DFT results

| Crystal | Symmetry | Theory | Result |
|---|---|---|---|
| SnGeSSe | P2<sub>1</sub>/m | rev-vdW-DF2 | volume of the conventional unit cell 192.8 Å³; number of formula units Z 2; volume per atom 24.10 Å³ |
| InTi<sub>3</sub>N<sub>2</sub> | P6<sub>3</sub>/mmc | r2SCAN | volume of the conventional unit cell 152.0 Å³; number of atoms in the cell 12 |
| tetragonal WO<sub>3</sub> | P4/nmm | LDA | volume of the conventional unit cell (Z = 2) 109.6 Å³ |
| Ca<sub>2</sub>CoNi<sub>3</sub> | P6<sub>3</sub>/mmc | r2SCAN | volume of the conventional unit cell 186.1 Å³; number of formula units Z 2 |
| SiBrCl | P2<sub>1</sub>/m | r²SCAN+rVV10 | volume of the conventional unit cell 177.2 Å³; number of atoms in the cell 6; volume per atom 29.54 Å³ |
| CdZnS2 | R3m | Stillinger-Weber (force field) | volume of the conventional unit cell (hexagonal axes) 265.9 Å³; number of formula units Z 3; volume per atom 22.16 Å³ |
| RbLi2SbBr6 | R-3 | SCAN+rVV10 | volume of the conventional unit cell (hexagonal axes) 995.5 Å³; number of atoms in the cell 30 |
| WMoGeSi<sub>3</sub> | P4mm | PBEsol | volume of the conventional unit cell (6 atoms) 82.16 Å³ |